Mg₂Cd₃S₃Te₂ (No. 160), (11-20) face, 6.4-Å-thick slab by sX-LDA => calculated bandgap 2.18 eV
B3P2N (P3m1) by DFT (LDA) => calculated bandgap 0.30 eV